Simulation summary

We ran r²SCAN+rVV10 on monoclinic PuRbBrCl3 (space group C2/m) and found that its unit cell volume (24 atoms) is 735.4 Å³ and its volume per atom is 30.64 Å³. We ran r2SCAN on PtGe2 (space group Fm-3m) and found that its volume of the unit cell is 217.7 Å³ and its number of formula units Z is 4. When trigonal Zn2Mg4S3Te3 (space group P3m1) is calculated with PBEsol, the unit cell volume (12 atoms) is 312.8 Å³. When rhombohedral In5N3P2 (space group R-3m) is calculated with HSE06, the volume of the unit cell (hexagonal axes, 30 atoms) is 464.8 Å³ and the volume per atom is 15.49 Å³. We ran r2SCAN on rhombohedral SrSb2B2O7 (space group R32) and found that its volume of the conventional unit cell (hexagonal axes) is 469.8 Å³ and its number of formula units Z is 3. We ran r2SCAN on monoclinic NbCu2O3 (space group C2/m) and found that its volume of the conventional unit cell (Z = 4) is 292.6 Å³. When tetragonal GeTi2SnO6 (space group P4/mmm) is calculated with MACE-MPA-0 (machine-learned potential), the unit cell volume is 120.2 Å³ and the number of formula units Z is 1. When tetragonal ZnKCsSe2 (space group P-4m2) is calculated with MACE-MPA-0 (machine-learned potential), the volume of the conventional unit cell (Z = 1) is 169.4 Å³. When monoclinic Cd4SSe2Te (space group C2/m) is calculated with PBEsol, the unit-cell volume (16 atoms) is 365.5 Å³. We ran PBEsol on monoclinic BaCO3 (space group C2/m) and found that its cell volume (Z = 4) is 306.5 Å³. When ScSnGeSbSe5 (space group P3m1) is calculated with rVV10, the conventional cell volume is 236.1 Å³, the number of formula units Z is 1 and the volume per atom is 26.23 Å³. When Cd5STe4 (space group R3m) is calculated with LDA, the volume of the unit cell (hexagonal axes) is 935.9 Å³, the number of formula units Z is 3 and the volume per atom is 31.20 Å³.